DFT results

compound; space group; functional; computed direct band gap with SOC [eV]
RbTlI₂; R-3m, no. 166; r2SCAN+rVV10; 3.02
Rb2SnTe3O12; R-3m; DFT-r2SCAN; 2.00
CaMgSnAs₂; Cmc2₁, no. 36; r2SCAN+rVV10; 1.16
Cs₂H₂Te; C2/c, no. 15; r2SCAN+rVV10; 3.13